compound & space group & functional & magnitude of the valence-band spin splitting [meV] & valence-band spin-splitting strength α$_{v}$ [eV Å] & spin splitting of the conduction band [meV] \\
\hline
Rb2Ag2ZrSeS3 & P1 & r2SCAN + spin-orbit coupling & 16 & 0.07 & 0.00 \\
NaTlIBr & R3m & r2SCAN + spin-orbit coupling & 43 & 0.39 & 620 \\